formula	symmetry	system	method	S (n-type, 10²¹ cm⁻³, 600 K, constant τ) [uV/K]	CRTA Seebeck coefficient α at a p-type doping level of 10²¹ cm⁻³ and 600 K [uV/K]
cubic As1 Cs1 K2	Fm-3m	temperature: 600, doping: 21	a constant relaxation time in r²SCAN with spin-orbit coupling	-59	184